DFT results

| Crystal | Symmetry | Method | Remark | Mean AM spin splitting at the HSE06 level [eV] |
|---|---|---|---|---|
| ZnMoO3 | C2/c | a test of r²SCAN+U's magnetic order (no splitting calculated) | not an altermagnet | 0.000 |